Calculated properties

| compound | symmetry | method | result |
|---|---|---|---|
| Y2AsP | P4/mmm | SevenNet-0 (machine-learned potential) | unit cell volume 96.16 Å³; number of atoms in the cell 4 |
| TaRhW2 | P4/mmm | RPBE | unit cell volume 66.00 Å³; number of formula units Z 1 |
| KSn4S8 | C2/m | r2SCAN+rVV10 | unit cell volume (Z = 2) 734.2 Å³ |
| Y3PdIn2Al3 | P-62m | SCAN | unit cell volume 194.7 Å³; number of atoms in the cell 9 |
| Hf4CuGaC2 | P-6m2 | PBEsol | unit cell volume 123.6 Å³; number of formula units Z 1 |
| rutile NiF2 | P42/mnm | vdW-DF-cx | unit cell volume (6 atoms) 66.30 Å³ |
| GdRh2Si | Pnma | r2SCAN | unit cell volume 268.5 Å³; number of atoms in the cell 16 |
| antiperovskite ZnCNi3 | - | PBE | unit cell volume (5 atoms) 53.53 Å³; volume per atom 10.71 Å³ |
| InGa2BPN3 | Cm | HSE06 | unit cell volume 200.8 Å³; number of atoms in the cell 16 |
| LuScMn2Ru2Si4 | C222 | r2SCAN | unit cell volume 311.1 Å³; number of formula units Z 2 |
| KFe6GeTe2Se6 | Imm2 | r2SCAN | unit cell volume 787.5 Å³; number of atoms in the cell 32; volume per atom 24.61 Å³ |
| ScSb3Te6 | P21/c | r2SCAN+rVV10 | unit cell volume 1298 Å³; number of formula units Z 4; volume per atom 32.46 Å³ |
| Ca2MgH6 | P-3m1 | r2SCAN | unit cell volume 93.14 Å³; number of formula units Z 1; volume per atom 10.35 Å³ |
| Ag2GeTe2Se | Cmc21 | r2SCAN+rVV10 | unit cell volume 691.2 Å³; number of formula units Z 4; volume per atom 28.80 Å³ |
| AuPS4 | C2/c | r2SCAN+rVV10 | unit cell volume 614.2 Å³; number of atoms in the cell 24 |
| EuZn2P2 | P-3m1 | HSE06+D3 | unit cell volume 95.85 Å³; number of atoms in the cell 5; volume per atom 19.17 Å³ |
| CoNiB2 | Pmn21 | MACE-MPA-0 (machine-learned potential) | unit cell volume 62.94 Å³; number of formula units Z 2 |
| Ba2ZnIn | Fm-3m | SCAN+rVV10 | unit cell volume 569.3 Å³; number of formula units Z 4; volume per atom 35.58 Å³ |
| MnNi6In2Ge4 | P6/mmm | PBE | unit cell volume (Z = 1) 186.5 Å³; volume per atom 14.35 Å³ |
| ZnGa2S4 | P-42m | PBE | unit cell volume 150.9 Å³; number of atoms in the cell 7; volume per atom 21.56 Å³ |
| Be3HgTe4 | P-43m | PET-OMAD-S (machine-learned potential) | unit cell volume 199.8 Å³; number of formula units Z 1; volume per atom 24.98 Å³ |
| HfNbMo3 | R3m | r2SCAN | unit cell volume (hexagonal axes) 255.2 Å³; number of formula units Z 3 |
| L12 Ni3Pd | Pm-3m | r2SCAN | unit cell volume (4 atoms) 46.96 Å³ |
| CaMgIn | I4/mmm | r2SCAN | unit cell volume 337.4 Å³; number of formula units Z 4 |